Tl₂RbAsF₆ (space group Fm3̄m) was studied in GGA-PBEsol, where its unit cell volume equals 791.2 Å³, its number of formula units Z equals 4 and its volume per atom equals 19.78 Å³. Heusler ScPd2Al (space group Fm-3m) was studied in rev-vdW-DF2, where its unit cell volume equals 257.1 Å³ and its number of formula units Z equals 4. Li2Co2(SO4)3 (space group C2) was studied in r2SCAN+U, where its cell volume (Z = 2) equals 496.7 Å³ and its volume per atom equals 13.07 Å³. Within PET-MAD-S 1.6 (machine-learned potential), CuPt-ordered GaAlAs₂ (space group R3m) is found to have a conventional cell volume (hexagonal axes) of 274.4 Å³ and a number of formula units Z of 3. Within DFT-LDA, TaW₂Nb (space group F4̄3m) is found to have a unit cell volume (16 atoms) of 257.1 Å³. Within PET-OMat-S (machine-learned potential), Cr2FeGaN (space group P4/mmm) is found to have a cell volume (5 atoms) of 55.20 Å³. Within GGA-PBEsol, NaAlSiS₄ (space group I4̄) is found to have a unit cell volume of 324.8 Å³ and a number of atoms in the cell of 14. TaVS₅ (space group Cmmm) was studied in GGA-PBE, where its cell volume V (28 atoms) equals 896.5 Å³. Within r2SCAN+rVV10, CdZnSeS (space group R3m) is found to have a cell volume (hexagonal axes) of 284.3 Å³ and a number of formula units Z of 3. KPdAlF₆ (space group P312) was studied in r²SCAN, where its volume of the unit cell equals 139.0 Å³ and its number of atoms in the cell equals 9. ScSbO₄ (space group C2/m) was studied in GGA-PBEsol, where its cell volume (Z = 4) equals 329.8 Å³. CaCuSi (space group P6̄m2) was studied in r²SCAN, where its unit-cell volume equals 60.06 Å³, its number of atoms in the cell equals 3 and its volume per atom equals 20.02 Å³. Within r²SCAN, AlSi₆ (space group Pmma) is found to have a unit cell volume of 1392 Å³ and a number of atoms in the cell of 70. Within r²SCAN, Fe₂Ni₂Ir (space group I4/mmm) is found to have a cell volume of 120.3 Å³ and a number of formula units Z of 2. TiNbO3N (space group Imm2) was studied in r²SCAN, where its unit-cell volume (Z = 2) equals 147.1 Å³ and its volume per atom equals 12.26 Å³. Within r²SCAN, TaNbV₂GeSi (space group Pm) is found to have a unit cell volume of 179.0 Å³ and a number of atoms in the cell of 12. Co4P4SeS3 (space group R3) was studied in optPBE-vdW, where its unit cell volume (hexagonal axes) equals 501.9 Å³ and its number of formula units Z equals 3. NbTe4 (space group P4/mcc) was studied in PET-OMat-S (machine-learned potential), where its conventional cell volume equals 299.6 Å³, its number of formula units Z equals 2 and its volume per atom equals 29.96 Å³. Within SevenNet-l3i5+D3(BJ) (machine-learned potential), LaI₃ (lanthanum iodide) (space group Cmcm) is found to have a volume of the unit cell (16 atoms) of 604.1 Å³. Cu16Zn8Sn7WS32 (space group I-4) was studied in r²SCAN, where its conventional cell volume equals 2522 Å³ and its number of atoms in the cell equals 128. LaIn (space group Cmcm) was studied in HSE, where its volume of the unit cell equals 266.7 Å³, its number of formula units Z equals 4 and its volume per atom equals 33.34 Å³. YW2Si2C (space group P4/mmm) was studied in r²SCAN, where its conventional cell volume equals 93.54 Å³ and its number of atoms in the cell equals 6. FePt₂Ni (space group Pmmm) was studied in HISS, where its volume of the conventional unit cell (Z = 1) equals 55.53 Å³ and its volume per atom equals 13.88 Å³. HfZrAl₆ (space group I4/mmm) was studied in r²SCAN, where its unit cell volume (32 atoms) equals 547.8 Å³. NaZnAs (space group Pnma) was studied in HSE06+D3, where its cell volume V equals 218.5 Å³ and its number of atoms in the cell equals 12. open-framework silicon (Si24) was studied in GGA-PBE, where its unit cell volume (24 atoms) equals 528.2 Å³ and its volume per atom equals 22.01 Å³. Within r2SCAN+rVV10, Zn2Ni3In (space group R-3m) is found to have a unit cell volume (hexagonal axes, Z = 3) of 250.5 Å³. ScTi₂B₄ (space group Immm) was studied in r2SCAN+rVV10+SOC, where its unit cell volume equals 144.1 Å³ and its number of formula units Z equals 2. KNaLiP7 (space group Pbca) was studied in r²SCAN, where its volume of the unit cell equals 2131 Å³ and its number of atoms in the cell equals 80. Within r²SCAN, Ge (germanium) (space group I4̄2d) is found to have a cell volume V (12 atoms) of 233.5 Å³. Within GFN1-xTB (tight binding), B₂NP (space group Cm) is found to have a volume of the conventional unit cell of 78.57 Å³ and a number of atoms in the cell of 8. Within GGA-PBEsol, Au₅Ag₆Sn₃ (space group P3m1) is found to have a conventional cell volume of 260.1 Å³ and a number of formula units Z of 1.